{"compound": "dyscrasite (Ag3Sb)", "space_group": "Pmm2, #25", "method": "DFT-r2SCAN", "mean Bader charge on silver atoms [e]": -0.01, "mean Bader charge on antimony atoms [e]": 0.02}